Computed values

Nb (space group Im-3m) by PBEsol+DMFT -> electronic specific heat coefficient 3.864 mJ/(mol K²); vs lab value: Sommerfeld coefficient = 7.8 mJ/(mol K²) (normal state, low-temperature specific heat)